DFT results

Compound, Space group, Theory, Calculated band gap [eV]
F12 K1 Li3 Ni4, Im-3, r2SCAN+U, 5.18